Computed values

β-gallium oxide [C2/m, monoclinic]
functional: PBE
electronic permittivity: 4.22
measured: electronic permittivity 3.6 (β)

YTa₇O₁₉ (yttrium heptatantalate) [P6̄c2, hexagonal]
functional: r²SCAN
electronic permittivity: 5.06
ionic permittivity: 33.5
refractive index: 2.25
birefringence: 0.061
reflectance below the gap: 0.148
electronic polarisability: 45.6 Å³ per formula unit

Nd₂As₄O₉ [P1̄, triclinic]
functional: r²SCAN
electronic permittivity: 3.75
refractive index: 1.94
birefringence: 0.070
reflectance below the gap: 0.102
electronic polarisability: 27.2 Å³ per formula unit
highest polar longitudinal frequency: 846 cm-1

CdI2-type cobalt(II) iodide
functional: HSE06
electronic permittivity: 5.08
refractive index: 2.25
birefringence: 0.250
reflectance below the gap: 0.148
electronic polarisability: 12.9 Å³ per formula unit

CsTmCoS₃ [Cmcm, orthorhombic]
functional: r2SCAN+rVV10 and HSE06
electronic permittivity: 4.79
ionic permittivity: 5.91
refractive index: 2.19
birefringence: 0.342
reflectance below the gap: 0.139
electronic polarisability: 20.5 Å³ per formula unit

CsMnAs [P4/nmm]
functional: r2SCAN+rVV10 and HSE06
electronic permittivity: 7.07
ionic permittivity: 3.25
refractive index: 2.66
birefringence: 0.405
reflectance below the gap: 0.206
electronic polarisability: 13.5 Å³ per formula unit

Ag2O3 [Fdd2]
functional: HSE06
electronic permittivity: 8.76
refractive index: 2.96
birefringence: 0.830
reflectance below the gap: 0.245
electronic polarisability: 10.8 Å³ per formula unit

InSnVF₆ [P1, triclinic]
functional: r2SCAN+U+rVV10 and HSE06
electronic permittivity: 3.22
ionic permittivity: 14.7
refractive index: 1.79
birefringence: 0.109
reflectance below the gap: 0.081
electronic polarisability: 14.3 Å³ per formula unit

Rb2LaNb2O7Cl [P4/mmm]
functional: HSE06
electronic permittivity: 3.52
refractive index: 1.87
birefringence: 0.126
reflectance below the gap: 0.093
electronic polarisability: 24.8 Å³ per formula unit

tolbachite (CuCl2) [C2/m]
functional: r2SCAN+rVV10 and HSE06
electronic permittivity: 3.73
ionic permittivity: 2.19
refractive index: 1.93
birefringence: 0.507
reflectance below the gap: 0.101
electronic polarisability: 7.24 Å³ per formula unit

Cs₂Al₂Si₃O₁₀ [Fdd2, orthorhombic]
functional: HSE06
electronic permittivity: 2.35
refractive index: 1.53
birefringence: 0.017
reflectance below the gap: 0.044
electronic polarisability: 20.7 Å³ per formula unit

SrB₁₂H₁₂ (strontium dodecahydro-closo-dodecaborate) [P31c, trigonal]
functional: HSE06
electronic permittivity: 2.91
refractive index: 1.70
birefringence: 0.009
reflectance below the gap: 0.068
electronic polarisability: 22.8 Å³ per formula unit